Calculated properties

Compound	Space group	Case	Method	Acceptor emission bandwidth at RT [eV]	Huang–Rhys parameter S of the defect center
ordered In0.5Al0.5P	I-42d	Si on the P site	the study of a defect (r2SCAN+rVV10, along one configuration coordinate)	0.24	4.4